KBi2SbO6 (space group R3); r²SCAN shifted to the HSE06 gap with spin–orbit coupling; refractive index at 589 nm (E ⊥ c): 2.43; nc(589 nm): 2.34
α-magnesium sulfate; r²SCAN shifted to the HSE06 gap; na(589 nm): 1.60; refractive index nb at 589 nm: 1.61; nc(589 nm): 1.62; vs experimental value: refractive index = 1.56 (orthorhombic, at 589 nm, single value)
potassium cobalt formate (space group No. 15); r²SCAN+U shifted to the HSE06 gap; real part of the refractive index at 589 nm with the electric field 37° off the a axis: 1.54; n(589 nm) at 42° from c: 1.63; refractive index nb at 589 nm: 1.66
Cr3O8 (space group Pnnm); r²SCAN+U shifted to the HSE06 gap; na(589 nm): 3.02; refractive index nb at 589 nm: 2.74; nc(589 nm): 4.30
Ho2ZnS2O14Te2 (space group No. 2); r²SCAN shifted to the HSE06 gap; n(589 nm) at 30° from c: 1.79; RI at 589 nm (vibration direction 53° from b): 1.85; real part of the refractive index at 589 nm with the electric field 19° off the a axis: 1.88
K2UMoO6 (potassium uranium molybdenum oxide) (space group No. 139); r²SCAN+U shifted to the HSE06 gap; refractive index at 589 nm (E ⊥ c): 1.23; nc(589 nm): 2.84
Rb2KWS4 (space group I-4); r²SCAN+rVV10 shifted to the HSE06 gap; refractive index at 589 nm (E ⊥ c): 1.86; nc(589 nm): 2.09
AgZnCl3 (silver zinc chloride) (space group No. 15); r²SCAN+rVV10 shifted to the HSE06 gap; refractive index nb at 589 nm: 1.87; n(589 nm) at 25° from c: 1.87; real part of the refractive index at 589 nm with the electric field 37° off the a axis: 1.89
PbKIF2 (space group No. 63); r²SCAN shifted to the HSE06 gap; na(589 nm): 2.01; refractive index nb at 589 nm: 1.93; nc(589 nm): 1.98
CoAsO4 (space group C2/m); r²SCAN+U+rVV10 shifted to the HSE06 gap; refractive index at 589 nm normal to the bc plane: 1.91; refractive index nb at 589 nm: 2.26; nc(589 nm): 2.30
NdClF2 (space group No. 63); r²SCAN shifted to the HSE06 gap; na(589 nm): 1.75; refractive index nb at 589 nm: 1.80; nc(589 nm): 1.69
double perovskite IrCuSr2O6; r²SCAN shifted to the HSE06 gap; refractive index at 589 nm (E ⊥ c): 5.02; nc(589 nm): 3.25
cyclopentadienylzirconium tribromide (space group No. 2); r²SCAN+rVV10 shifted to the HSE06 gap; RI at 589 nm (vibration direction 45° from b): 2.03; real part of the refractive index at 589 nm with the electric field 25° off the a axis: 2.08; n(589 nm) at 43° from c: 2.09
Fr3P2Cl9 (space group No. 164); r²SCAN+rVV10 shifted to the HSE06 gap; refractive index at 589 nm (E ⊥ c): 2.19; nc(589 nm): 2.16
KBa2Nb3O10 (space group P4/mmm); r²SCAN shifted to the HSE06 gap; refractive index at 589 nm (E ⊥ c): 2.11; nc(589 nm): 2.12
strontium pyrophosphate (space group No. 12); r²SCAN shifted to the HSE06 gap; n(589 nm) at 14° from c: 1.59; real part of the refractive index at 589 nm with the electric field 24° off the a axis: 1.61; refractive index nb at 589 nm: 1.61
La3RhO6 (lanthanum rhodium oxide) (space group No. 148); r²SCAN shifted to the HSE06 gap; refractive index at 589 nm (E ⊥ c): 2.23; nc(589 nm): 2.11
sodium tetraphenylborate (space group No. 121); r²SCAN+rVV10 shifted to the HSE06 gap; refractive index at 589 nm (E ⊥ c): 1.88; nc(589 nm): 1.72
BaNpS3 (barium neptunium sulfide) (space group No. 62); r²SCAN+rVV10 shifted to the HSE06 gap; na(589 nm): 2.72; refractive index nb at 589 nm: 2.68; nc(589 nm): 2.65
Li4TlBiO6 (lithium thallium bismuth oxide) (space group No. 5); r²SCAN shifted to the HSE06 gap; n(589 nm) at 43° from c: 2.10; refractive index nb at 589 nm: 2.13; real part of the refractive index at 589 nm with the electric field 24° off the a axis: 2.13
SnCaGeO5 (space group No. 15); r²SCAN shifted to the HSE06 gap; real part of the refractive index at 589 nm with the electric field 13° off the a axis: 1.81; n(589 nm) at 10° from c: 1.83; refractive index nb at 589 nm: 1.85
Cs2NaFeH6 (space group P-3m1); r²SCAN shifted to the HSE06 gap; refractive index at 589 nm (E ⊥ c): 1.69; nc(589 nm): 1.67
AgTaS3 (space group Pnma); r²SCAN shifted to the HSE06 gap; na(589 nm): 2.82; refractive index nb at 589 nm: 3.09; nc(589 nm): 3.21
Rb2Ba2US6 (space group C2/m); r²SCAN+rVV10 shifted to the HSE06 gap; principal refractive index at 589 nm (axis nearly normal to the ab plane): 2.15; real part of the refractive index at 589 nm with the electric field 7° off the a axis: 2.28; refractive index nb at 589 nm: 2.31